1. Ag₂In₂GeS₆ (#9): DFT-r2SCAN density 4.54 g/cm³, energy above competing phases 0 meV/atom, cohesive energy 3.45 eV/atom [lab value: density 4.6604 g/cm³ (monoclinic, calculated from X-ray cell, X-ray diffraction)]